Task: estimate the derived from HSE06, and from the study of doping limits (r2SCAN, against HSE06's band edges) result for ilmenite-type lithium metaniobate.
Answer: doping-limit window width 2.25 eV